crystal & space group & theory & result \\
\hline
hexagonal SrCdO2 & No. 186 & DFT (r2SCAN) & density 5.68 g/cm^3; formation energy ΔE$_{cp}$ relative to the most competing phases 79 meV/atom; atomisation energy per atom 4.18 eV per atom \\
Hg2PtF6 & R-3 & r2SCAN+rVV10 & density 8.53 g/cm^3; formation energy ΔE$_{cp}$ relative to the most competing phases 68 meV/atom; atomisation energy per atom 2.91 eV per atom \\
monoclinic SnVCl$_{8}$ & P2/m, #10 & r2SCAN+U+rVV10 & density 3.05 g/cm^3; formation energy ΔE$_{cp}$ relative to the most competing phases 9 meV/atom \\
rhombohedral LaMn$_{12}$B$_{6}$ & R$\bar{3}$m, #166 & DFT-LDA & density 7.65 g/cm^3; N(E$_{F}$) 1.11 per eV per atom \\
triclinic SrSb$_{2}$O$_{2}$S$_{2}$ & P$\bar{1}$, #2 & r2SCAN+rVV10 & density 4.91 g/cm^3; formation energy ΔE$_{cp}$ relative to the most competing phases 26 meV/atom; atomisation energy per atom 4.26 eV per atom \\
tetragonal Cs$_{2}$ReOF$_{4}$ & P4/mmm, #123 & DFT (PBE) & density 4.98 g/cm^3; formation energy ΔE$_{cp}$ relative to the most competing phases 58 meV/atom; atomisation energy per atom 4.44 eV per atom \\
Cs2CuIrBr6 & Fm-3m & r2SCAN+rVV10 & density 5.94 g/cm^3; formation energy ΔE$_{cp}$ relative to the most competing phases 72 meV/atom; atomisation energy per atom 3.24 eV per atom \\
orthorhombic Na$_{3}$CuO$_{2}$ & Ibam, #72 & DFT (r2SCAN) & density 3.39 g/cm^3; formation energy ΔE$_{cp}$ relative to the most competing phases 7 meV/atom; atomisation energy per atom 3.37 eV per atom \\
orthorhombic Rb$_{2}$Ni$_{3}$As$_{4}$ & Fmmm, #69 & r2SCAN+rVV10 & density 4.85 g/cm^3; atomisation energy per atom 3.44 eV per atom; N(E$_{F}$) 0.51 per eV per atom \\
monoclinic NaNiMnO$_{4}$ & P2$_{1}$/m, #11 & DFT (r2SCAN) & density 4.27 g/cm^3; formation energy ΔE$_{cp}$ relative to the most competing phases -12 meV/atom; atomisation energy per atom 4.63 eV per atom \\
HfSn3O8 & Immm & DFT (PBEsol) & density 7.469 g/cm^3; avg. NN distance r$_{NN}$ 2.069 Å; cell parameter a 6.428 Å; b-axis length 6.759 Å; length of lattice vector c 6.782 Å; average bond length from Sn to its 6 closest atoms 2.076 Å \\
BaGaSiH & P3m1 & DFT (PBE) & density 4.68 g/cm^3; formation energy ΔE$_{cp}$ relative to the most competing phases -7 meV/atom; atomisation energy per atom 3.27 eV per atom \\